1. orthorhombic Sr3Cu2O5 (space group Immm): PBEsol+DMFT (remark: doubtful: the run may have ended in a false, metastable or unconverged electronic or spin state) Sommerfeld parameter γ 21.54 mJ/(mol K²)
2. tetragonal CoNi2Zn (space group P4/mmm): DFT (r2SCAN) energy above the convex hull 42 meV per atom, cohesive energy of the solid 3.97 eV atom⁻¹, N(EF) 0.53 per eV per atom, γ_bare 4.96 mJ/(mol K²), D_calc 9.02 g/cm³
3. tetragonal SrRh4Si3 (space group P4/mmm): DFT (r2SCAN) constant-volume heat capacity at 50 K 37.6 J/(mol K), constant-volume heat capacity at 100 K 98.4 J/(mol K), constant-volume heat capacity at 200 K 157.6 J/(mol K), constant-volume heat capacity at 298 K 178.4 J/(mol K), constant-volume heat capacity at 600 K 193.6 J/(mol K), constant-volume heat capacity at 1000 K 197.6 J/(mol K)
4. cubic ZnHfPtPd (space group F-43m), lattice parameters set to MgHfPtPd values: PBEsol+DMFT Sommerfeld parameter γ 5.024 mJ/(mol K²)